| compound | symmetry | theory | conventional cell volume (16 atoms) [Å³] |
|---|---|---|---|
| W5Si3 | P4/nmm | LDA | 225.9 |